Calculated properties

DFT (r2SCAN) gives CeBiOSe2 (space group P4/nmm) a unit cell volume (10 atoms) of 243.8 Å³ and a volume per atom of 24.38 Å³.

PBE+D3(BJ) predicts that InGaSb2 (space group P3m1) has a unit cell volume of 129.6 Å³ and a number of formula units Z of 1.